Calculated properties

MoWSi2O8 (Immm) | PET-OMat-S (machine-learned potential) | unit-cell volume 240.8 Å³ | number of formula units Z 2
intermetallic W₃Cr₂ (P4/mmm) | PBEsol | unit cell volume (10 atoms) 139.4 Å³ | volume per atom 13.94 Å³
rock-salt InN (Fm-3m) | rSCAN | unit-cell volume 100.3 Å³ | number of formula units Z 4
sodium copper fluoride NaCuF₂ (R3̄m) | HSE06 | unit cell volume (hexagonal axes) 180.5 Å³ | number of formula units Z 3 | volume per atom 15.04 Å³